Computed values

| Compound | Symmetry | Method | Remark | Net magnetic moment [μB per formula unit] |
|---|---|---|---|---|
| NaHgSn | P6₃/mmc | r2SCAN+rVV10 | - | 0.00 |
| TaReSi | P6̄2m | r2SCAN meta-GGA | - | 0.00 |
| FeMn3PtNi3 | P-4m2 | DFT (PBEsol) | another spin order may be lower | 14.02 |
| CoGa2Al | Cmcm | r2SCAN meta-GGA | - | 0.00 |
| SrCO3 | R32 | DFT (PBE) | - | 0.00 |
| Ni₉Rh₄In₃ | P4̄3m | r2SCAN meta-GGA | - | 6.64 |
| Th₂Ni₄Cu₄P | Amm2 | r2SCAN meta-GGA | - | 0.00 |
| ScNi₅ | P6/mmm | r2SCAN meta-GGA | - | 1.91 |
| BaTiSe₃ | Cmc2₁ | r2SCAN+rVV10 | - | 0.00 |
| KFe(HAsO₄)(H₂AsO₄)₂·H₂O | Pc | r2SCAN+U+rVV10 | - | 0.00 |
| takedaite (Ca₃(BO₃)₂) | - | r2SCANh | - | 0.00 |
| K₂Te₂S | Cc | r2SCAN meta-GGA | - | 0.00 |
| Sr4Ti3O10 | I4/mmm | HSE06 hybrid DFT | - | 0.00 |
| GeV₂O₆ | P1̄ | r2SCAN+U | the magnetic order is undecided | 2.00 |
| Rh₅Ni | P3̄m1 | HSE06 hybrid DFT | another spin order may be lower | 1.26 |
| Y₃Au₄Ge₄ | Immm | r2SCAN meta-GGA | - | 0.00 |